compound; symmetry; system; expt.; theory; remark; ΔH_f [eV/atom]
Y2HfGa5; I4mm; -; -; r2SCAN; -; -0.58
AgAlTi2O6; C2/m; -; -; r2SCAN; -; -2.81
LiLa2Mg2Ge3; C2/m; spin polarisation off; -; r2SCAN; -; -0.72
C10H10Cl2N2Pd; C2/c; -; -; r²SCAN+rVV10; -; -0.13
matlockite-type BiOI; -; -; -; LDA; doubtful: it includes the strain energy of another functional's geometry; -1.32
Pd5C3Bi; Cm; -; -; r2SCAN; -; -0.09
perovskite FeTiO3; Pnma; -; FeTiO3 (ilmenite, R-3): formation enthalpy = -288.5 kcal/mol, or -2.502 eV/atom; r²SCAN+U; -; -2.53
YNi2O6; P-31m; -; -; LDA; doubtful: it includes the strain energy of another functional's geometry; -1.73
Ti3V2CrN6; C2/m; -; -; HSE06; -; -1.46
BiOsTcO6; P-31c; -; -; r2SCAN; -; -1.34
Ba3Zn2Ga4; P-6m2; -; -; r2SCAN; -; -0.45
LiMg2NS; P4/mmm; -; -; LDA; -; -1.29
CaLaIr2Al; Imm2; -; -; r2SCAN; -; -0.79
Ti5NbC6; C2/m; -; -; r2SCAN; -; -0.95
TiNbSe4; P2/m; -; -; r²SCAN+rVV10; -; -1.12
Hf2Zr3In3; P63/mcm; spin polarisation off; -; r2SCAN; -; -0.29
NaTl2NbSe4; I-42m; -; -; PET-MAD-S 1.6 (machine-learned potential); -; -0.88
AgAuHF6; P1; -; -; r2SCAN; -; -1.31
Cu16Be7SnGeSi7Te32; P-42m; -; -; HSEsol; -; -0.22
InGaTe3; Cmc21; -; -; rVV10; -; -0.24
Tl3Cu2Cl4F2; I4/mmm; -; -; r2SCAN; -; -1.17
Mg3In28CrN32; P3m1; -; -; r²SCANh; -; -0.16
Li2ZnAt4; I-42m; -; -; r²SCAN+rVV10; -; -0.84
Ag4InSn3Sb4; Pm; -; -; optB88-vdW; doubtful: it includes the strain energy of another functional's geometry; 0.10